Calculated properties

Compound & Symmetry & Method & Weighted surface energy of the Wulff shape [J m-2] & Wulff area ratio A$_{hkl}$/A$_{total}$ for the dominant form [%] & Flatness of the Wulff polyhedron & Wulff shape elongation & Equilibrium morphology sphericity & Energy of formation of a 5 nm nanocrystal [eV per atom] \\
\hline
ZrSn(BO3)2 & R-3 & r²SCAN & 0.26 & 63 & 4.43 & 1 & 0.65 & -2.581 \\